Calculated properties

Compound  Symmetry  System  Method  Remark  Result
SrAg8In4  I4/mmm  -  r2SCAN  -  resistivity–mean free path product along the worst axis 19.2 ×10⁻¹⁶ Ω m²
wurtzite ZnSe  P63mc  +1% uniaxial strain along [11-20]  PBEsol+U  -  strain energy 0.527 meV/atom; uniaxial stress σ (positive in tension) 0.748 GPa
CuGa2AsTe2  I-4m2  -  r2SCAN + spin-orbit coupling  The undoped crystal's own electrons and holes change the coefficient by 10 μV/K or more up to 10¹⁹ per cm³ at 600 K and up to 10¹⁹ at 900 K, and the second set's often at heavier doping and lower temperature too. Those values, of which some even have their sign reversed, hang on the gap, and on giving electrons and holes the same relaxation time. r2SCAN usually makes a gap too narrow. HSE06 gives these bands a gap of 0.77 eV  intrinsic Seebeck coefficient at room temperature -360 μV/K; intrinsic Seebeck coefficient at 600 K -230 μV/K; intrinsic Seebeck coefficient at 900 K -184 μV/K
NaTbO2  I41/amd  -1% isotropic strain within the (001) plane  r2SCAN  -  lowest zone-center optical phonon frequency (negative if imaginary) 67.83 cm⁻¹
ZnH4C4O4  C2  -  r2SCAN  signs depend on the cell's orientation  linear electro-optic coefficient r52 -0.21 pm/V; linear electro-optic coefficient r61 -0.10 pm/V
ZrTiCu2  P4/mmm  -  r2SCAN  -  unsigned quadrupole coupling constant (QCC) of Ti 10.0 MHz; highest Ti NQR frequency 2.15 MHz; EFG V_zz (Cu) -1.66 ×10²¹ V/m²; η_Q(Cu) 0.00; unsigned quadrupole coupling constant (QCC) of Cu 8.84 MHz; highest Cu NQR frequency 4.42 MHz
Ag2ScAlTe4  I-4  -  r2SCAN and r2SCAN+rVV10  signs depend on the cell's orientation  optical-phonon contribution to the Pockels tensor element r41 -1.52 pm/V; optical-phonon contribution to the Pockels tensor element r63 -1.45 pm/V; optical-phonon contribution to the Pockels tensor element r13 0.47 pm/V; optical-phonon contribution to the Pockels tensor element r51 0.39 pm/V
Er2Si2O7  P21/c  -  r2SCAN  -  elastic stiffness constant C44 68.2 GPa; elastic stiffness constant C55 100 GPa; elastic stiffness constant C66 91.7 GPa; elastic stiffness constant C15 -6.9 GPa; elastic stiffness constant C25 -17.5 GPa; elastic stiffness constant C35 36.9 GPa
CuGaGeTe4  I-4  -  r2SCAN+rVV10  -  ΔE_hull 0.0 meV/atom; cohesive energy (E_coh) 3.24 eV per atom; mass per unit volume 5.87 g cm⁻³; formation energy per atom including spin-orbit coupling -0.203 eV per atom
Zn11Mn6Fe6O32  C2/m  -  r2SCAN+U  the magnetic order is undecided  highest magnetic moment on any atom 3.98 μ_B; J_s 0.20 T; ferromagnetic stabilization energy relative to the lowest competing magnetic order -5 meV per magnetic atom
LiNiP  P4/nmm  -  PBEsol+DMFT  -  largest paramagnetic-state d-shell local moment at long times 0.080 μ_B; largest instantaneous d-shell magnetic moment 1.015 μ_B; quasiparticle mass enhancement 1.206
Pmn21 Cu2CdSiSe4(010) on Fm-3m Mg2Si(111)  -  -  r2SCAN+rVV10  -  ideal work of separation 0.70 J/m^2; shortest distance across the interface 2.19 Å; interface dipole potential step ΔV 0.77 eV
B2 PrHg (110)/trigonal GeO2 (10-10) contact  -  -  r2SCAN+rVV10 with HSE06 band edges  this method failed a lab check: a barrier's change between two metals on one substrate; 4f levels left out  Φ_Bn 0.83 eV; Φ_Bp 4.61 eV
CsSnS3  P-1  -  r2SCAN+rVV10  -  average on-site IFC (Cs) 28 N/m; average on-site IFC (Sn) 213 N/m; average on-site IFC (S) 122 N/m
YZn2Ga3  P-1  -  r2SCAN  -  average volume per atom 18.5 Å³ per atom
LiZn2ScSe4  I-42m  at 0.5 GPa  r2SCAN  -  average volume per atom 24.1 Å³ per atom
HfNiSi  Pnma  -  r2SCAN  -  Δa/a (%) per 1% ΔV/V 0.35; Δb/b (%) per 1% ΔV/V 0.33; percentage change in lattice constant c for a volume change of 1% 0.31
Ag8Sn3Ge  P1  -  PBEsol  -  formation enthalpy 0.02 eV per atom
Sr2MgTeO6  C2/m  -  r2SCAN + spin-orbit coupling  -  spin splitting ΔE_VB 0.00 meV; VB spin-splitting coefficient α 0.00 eV Å; energy separation of the spin-split conduction bands 0.00 meV; coefficient α of the linear-in-k spin splitting in the conduction band 0.00 eV Å
LaY2ScBi4  P2/m  -  r2SCAN+rVV10  -  elastic stiffness constant C46 18.2 GPa
As2O3  P21  -  r2SCAN+rVV10  -  hole effective mass along the b axis 1.3 mₑ; hole effective mass at 21° from the a axis 1.4 mₑ; hole mass m_h at 15 degrees from [101] 5.6 mₑ
Ti3V2Ga6  Pmmn  -  r2SCAN  -  Ga–Ga nearest-neighbor distance 2.54 Å; d_NN(V–Ga) 2.56 Å; d_NN(Ti–Ga) 2.63 Å
K3GdNb2O8  P-3m1  -  r2SCAN  -  d_NN(Nb–O) 1.79 Å; d_NN(Gd–O) 2.29 Å; d_NN(K–O) 2.48 Å
Ce2CrN3  Immm  -  r2SCAN  -  plasma frequency 1.51 eV; root-mean-square Fermi velocity 1.78 ×10⁵ m/s; ρ_0 × λ 39.6 ×10⁻¹⁶ Ω m²; minimum plasma frequency 0.27 eV; highest plasma frequency ω_p in any direction 2.12 eV; best-axis ρλ 21.7 ×10⁻¹⁶ Ω m²